At the PBEsol level, Pb₂SnZrO₆ [P4/mmm] shows a conventional cell volume of 137.7 Å³, a number of formula units Z of 1 and a volume per atom of 13.77 Å³.
According to PBEsol, Ba₄Au₂BiP [Pmmm] has a volume of the conventional unit cell (8 atoms) of 251.5 Å³.
At the PET-MAD-S 1.6 (machine-learned potential) level, Cs₂SeF₂Cl₄ [I4/mmm] shows a unit cell volume (18 atoms) of 515.9 Å³.
According to vdW-DF-cx, C15 NbCo₂ [Fd3̄m] has a unit cell volume of 294.7 Å³ and a number of atoms in the cell of 24.
According to PBE, BaNbO2S [P4/mmm] has a cell volume of 87.37 Å³, a number of atoms in the cell of 5 and a volume per atom of 17.47 Å³.
At the PBEsol level, TiMo₃N₂ [Imm2] shows a unit cell volume of 140.0 Å³ and a number of atoms in the cell of 12.
According to PBEsol, ZrGaMg₂ [I4/mmm] has a volume of the unit cell of 160.1 Å³ and a number of atoms in the cell of 8.
According to r²SCAN, Ga₃Bi₃Te₄Se₂ [P1̄] has a unit-cell volume (Z = 1) of 354.9 Å³.